Simulation summary

Q: What does r²SCAN+rVV10 give for Ba₁₂FeSi₃S₂₀ [Pm]?
A: The single-crystal elastic constant C11 is 73.0 GPa, the single-crystal elastic constant C12 is 34.2 GPa, the single-crystal elastic constant C13 is 25.8 GPa, the single-crystal elastic constant C22 is 96.7 GPa, the single-crystal elastic constant C23 is 28.3 GPa and the single-crystal elastic constant C33 is 73.4 GPa.

Task: estimate the r2SCAN result for HfZr₂ [Cmcm].
Answer: single-crystal elastic constant C11 169 GPa, single-crystal elastic constant C12 63.7 GPa, single-crystal elastic constant C13 66.3 GPa, single-crystal elastic constant C22 171 GPa, single-crystal elastic constant C23 61.1 GPa and single-crystal elastic constant C33 183 GPa

Task: estimate the r2SCAN result for Ti₄CoNiP₂ [Pm].
Answer: single-crystal elastic constant C46 6.1 GPa

Task: estimate the r2SCAN result for Sr₂CaAu [Cmcm].
Answer: single-crystal elastic constant C44 2.0 GPa, single-crystal elastic constant C55 11.0 GPa and single-crystal elastic constant C66 7.6 GPa

Task: estimate the r²SCAN+rVV10 result for RbAs₂S₄ [P1̄].
Answer: single-crystal elastic constant C24 -1.2 GPa, single-crystal elastic constant C25 -4.0 GPa, single-crystal elastic constant C26 1.3 GPa, single-crystal elastic constant C34 9.2 GPa, single-crystal elastic constant C35 4.9 GPa and single-crystal elastic constant C36 0.3 GPa

Q: What does r²SCAN+rVV10 give for RaAu₂F₁₂ [P4̄m2] (remark: elastically unstable)?
A: The single-crystal elastic constant C11 is 19.0 GPa, the single-crystal elastic constant C12 is 20.5 GPa, the single-crystal elastic constant C13 is 13.3 GPa, the single-crystal elastic constant C33 is 28.6 GPa, the single-crystal elastic constant C44 is 4.4 GPa and the single-crystal elastic constant C66 is 10.0 GPa.

Task: estimate the r2SCAN result for P2Se2O9 [Cc].
Answer: single-crystal elastic constant C11 185 GPa, single-crystal elastic constant C12 49.3 GPa, single-crystal elastic constant C13 22.6 GPa, single-crystal elastic constant C22 93.8 GPa, single-crystal elastic constant C23 30.6 GPa and single-crystal elastic constant C33 98.7 GPa

Task: estimate the r2SCAN result for Sr2Pd4CuGe3 [P-4m2].
Answer: single-crystal elastic constant C11 134 GPa, single-crystal elastic constant C12 58.9 GPa, single-crystal elastic constant C13 88.4 GPa, single-crystal elastic constant C33 124 GPa, single-crystal elastic constant C44 35.6 GPa and single-crystal elastic constant C66 16.2 GPa

Q: What does r2SCAN give for ScPd5Te [P4/mmm]?
A: The single-crystal elastic constant C11 is 176 GPa, the single-crystal elastic constant C12 is 105 GPa, the single-crystal elastic constant C13 is 125 GPa, the single-crystal elastic constant C33 is 165 GPa, the single-crystal elastic constant C44 is 62.8 GPa and the single-crystal elastic constant C66 is 56.1 GPa.

Q: What does r²SCAN+U give for Zn2FeTa2O8 [C2/c]?
A: The single-crystal elastic constant C44 is 67.4 GPa, the single-crystal elastic constant C55 is 43.8 GPa, the single-crystal elastic constant C66 is 30.6 GPa, the single-crystal elastic constant C15 is -7.7 GPa, the single-crystal elastic constant C25 is -3.5 GPa and the single-crystal elastic constant C35 is -9.2 GPa.

Task: estimate the r2SCAN result for ordered Sc₀.₁₂₅Ga₀.₈₇₅N [Cm].
Answer: single-crystal elastic constant C44 95.1 GPa, single-crystal elastic constant C55 85.1 GPa, single-crystal elastic constant C66 86.1 GPa, single-crystal elastic constant C15 -1.3 GPa, single-crystal elastic constant C25 2.7 GPa and single-crystal elastic constant C35 -0.7 GPa

Q: What does r²SCAN+rVV10 give for C₁₈H₃₂Cl₂N₂O₄ [P1̄]?
A: The single-crystal elastic constant C24 is -4.5 GPa, the single-crystal elastic constant C25 is 3.1 GPa, the single-crystal elastic constant C26 is -0.3 GPa, the single-crystal elastic constant C34 is -2.0 GPa, the single-crystal elastic constant C35 is -2.1 GPa and the single-crystal elastic constant C36 is -0.5 GPa.

Q: What does r²SCAN+rVV10 give for C₉H₈ClCoN₃O₃ [Cc]?
A: The single-crystal elastic constant C44 is 3.8 GPa, the single-crystal elastic constant C55 is 10.8 GPa, the single-crystal elastic constant C66 is 34.1 GPa, the single-crystal elastic constant C15 is 13.6 GPa, the single-crystal elastic constant C25 is 16.5 GPa and the single-crystal elastic constant C35 is 6.4 GPa.

Task: estimate the r2SCAN result for Co4GaAl3 [Pmmm].
Answer: single-crystal elastic constant C11 260 GPa, single-crystal elastic constant C12 114 GPa, single-crystal elastic constant C13 114 GPa, single-crystal elastic constant C22 368 GPa, single-crystal elastic constant C23 68.2 GPa and single-crystal elastic constant C33 368 GPa

Q: What does r²SCAN+rVV10 give for Cs2RbAlAs2 [Ibam]?
A: The single-crystal elastic constant C11 is 28.8 GPa, the single-crystal elastic constant C12 is 9.1 GPa, the single-crystal elastic constant C13 is 5.2 GPa, the single-crystal elastic constant C22 is 32.4 GPa, the single-crystal elastic constant C23 is 11.8 GPa and the single-crystal elastic constant C33 is 51.2 GPa.

Q: What does r²SCAN+rVV10 give for Ag₄SbSe₄ [C2/m]?
A: The single-crystal elastic constant C11 is 49.0 GPa, the single-crystal elastic constant C12 is 23.8 GPa, the single-crystal elastic constant C13 is 9.6 GPa, the single-crystal elastic constant C22 is 62.5 GPa, the single-crystal elastic constant C23 is 0.1 GPa and the single-crystal elastic constant C33 is 57.3 GPa.

Q: What does r2SCAN give for ZrTi2Ni3PdAs4 [Pm]?
A: The single-crystal elastic constant C46 is 1.3 GPa.

Task: estimate the r2SCAN result for Ti₆RhTe₂ [P6̄2m].
Answer: single-crystal elastic constant C11 212 GPa, single-crystal elastic constant C12 108 GPa, single-crystal elastic constant C13 89.0 GPa, single-crystal elastic constant C33 192 GPa and single-crystal elastic constant C44 70.1 GPa

Task: estimate the r²SCAN+rVV10 result for C5H8N2O [P-1].
Answer: single-crystal elastic constant C44 12.8 GPa, single-crystal elastic constant C55 11.2 GPa, single-crystal elastic constant C66 8.5 GPa, single-crystal elastic constant C14 2.0 GPa, single-crystal elastic constant C15 7.3 GPa and single-crystal elastic constant C16 3.5 GPa

Task: estimate the r2SCAN result for Sc₂Ir₅B₄ [Fmmm].
Answer: single-crystal elastic constant C11 487 GPa, single-crystal elastic constant C12 115 GPa, single-crystal elastic constant C13 124 GPa, single-crystal elastic constant C22 367 GPa, single-crystal elastic constant C23 166 GPa and single-crystal elastic constant C33 479 GPa

Task: estimate the r2SCAN result for WO₃ [Cmcm].
Answer: single-crystal elastic constant C11 217 GPa, single-crystal elastic constant C12 109 GPa, single-crystal elastic constant C13 113 GPa, single-crystal elastic constant C22 209 GPa, single-crystal elastic constant C23 97.6 GPa and single-crystal elastic constant C33 413 GPa

Q: What does r2SCAN give for ScZr₄N₅ [I4/m]?
A: The single-crystal elastic constant C16 is 30.5 GPa.

Q: What does r2SCAN give for TiCuAu₄ [Pmmm]?
A: The single-crystal elastic constant C44 is 55.6 GPa, the single-crystal elastic constant C55 is 40.8 GPa and the single-crystal elastic constant C66 is 80.1 GPa.

Q: What does r²SCAN+rVV10 give for C₁₀H₉BrCuNS [P1̄]?
A: The single-crystal elastic constant C44 is 10.2 GPa, the single-crystal elastic constant C55 is 3.8 GPa, the single-crystal elastic constant C66 is 2.2 GPa, the single-crystal elastic constant C14 is -1.5 GPa, the single-crystal elastic constant C15 is -0.8 GPa and the single-crystal elastic constant C16 is 0.6 GPa.